Ti5TaOs4 (P4/mmm), 189Os Mössbauer spectrum by r2SCAN meta-GGA -> mean isomer shift against a source of ¹⁸⁹Ir -1.07 mm/s